Computed values

- BiLi3Te4 [#139]: PET-MAD-S 1.6 (machine-learned potential) conventional cell volume (Z = 2) 444.2 Å³
- ZnMg2O3 [#36]: HSE06 conventional cell volume (24 atoms) 284.2 Å³, volume per atom 11.84 Å³
- Al3Lu2C3N [#194]: r2SCAN volume of the conventional unit cell (Z = 2) 222.5 Å³
- Ga2InBP4 [#6]: GFN1-xTB (tight binding) conventional cell volume 164.7 Å³, number of formula units Z 1
- NbNi2Si [#62]: r2SCAN volume of the conventional unit cell (Z = 4) 203.4 Å³, volume per atom 12.71 Å³
- HgAg2GeTeS3 [#8]: r²SCAN+rVV10 conventional cell volume (Z = 2) 390.2 Å³, volume per atom 24.39 Å³
- ZrKRbCl6 [#82]: r²SCAN50 unit cell volume (18 atoms) 519.2 Å³, volume per atom 28.84 Å³
- SnAl2Ga3Y3O14 [#150]: r2SCAN unit cell volume 279.0 Å³, number of atoms in the cell 23
- CdMg2Sr [#225]: PBEsol unit cell volume (16 atoms) 404.3 Å³, volume per atom 25.27 Å³
- Mo2TaTi2 [#166]: r2SCAN unit cell volume (hexagonal axes, 15 atoms) 246.2 Å³
- MgRhCd [P21/c]: r2SCAN unit cell volume (12 atoms) 201.7 Å³, volume per atom 16.81 Å³
- Al4SbSe3 [#139]: r2SCAN cell volume V 334.8 Å³, number of formula units Z 2
- GaInAsSb [#25]: rev-vdW-DF2 unit cell volume (4 atoms) 119.8 Å³
- GdIrAl2 [Cmcm]: r2SCAN cell volume (16 atoms) 308.5 Å³
- Hg2PbI6 [#12]: r²SCAN+rVV10 unit cell volume (Z = 4) 1502 Å³
- CuNaRb3SiAs3 [#174]: r²SCAN+rVV10 cell volume 259.6 Å³, number of atoms in the cell 9
- 2H-WS2 [#194]: r2SCAN volume of the unit cell (Z = 2) 114.6 Å³
- MnGeN2 [Pna21]: r2SCAN unit cell volume 189.4 Å³, number of atoms in the cell 16, volume per atom 11.84 Å³
- Pd3FeH4 [#221]: r2SCAN conventional cell volume (Z = 1) 67.52 Å³
- Ni4Al5Si [P3m1]: r2SCAN volume of the conventional unit cell (10 atoms) 132.1 Å³
- CuMoTe2S6 [P1]: r²SCAN+rVV10 cell volume V (Z = 8) 1935 Å³
- Ga7N2P5 [#160]: SevenNet-l3i5 (machine-learned potential) cell volume (hexagonal axes, 42 atoms) 762.7 Å³
- Sn2CoCr3 [#99]: LDA (remark: doubtful) cell volume (Z = 1) 81.09 Å³
- ZnCuCsSe2 [#87]: r2SCAN unit cell volume (40 atoms) 1090 Å³
- SrSbP [P4/nmm]: LAK cell volume V 180.3 Å³, number of formula units Z 2, volume per atom 30.06 Å³
- SrYAu2Zn2 [C2/m]: r2SCAN unit cell volume 274.9 Å³, number of formula units Z 2, volume per atom 22.90 Å³
- AlCl3 [#12]: SCAN conventional cell volume (16 atoms) 367.4 Å³
- CdZr(AsO4)2 [I-4m2]: r²SCAN+rVV10 volume of the conventional unit cell 291.1 Å³, number of atoms in the cell 24, volume per atom 12.13 Å³
- tetragonal MoSrO4: r²SCAN0 unit-cell volume 346.1 Å³, number of atoms in the cell 24
- BiAgCs2F6 [#225]: PBEsol+D3(BJ) unit cell volume (Z = 4) 785.6 Å³
- FeCo3B2 [Fmm2]: MACE-MPA-0 (machine-learned potential) unit cell volume (24 atoms) 209.5 Å³
- Ca2Rh3PtSi4 [P-4m2]: r2SCAN unit cell volume 167.2 Å³, number of formula units Z 1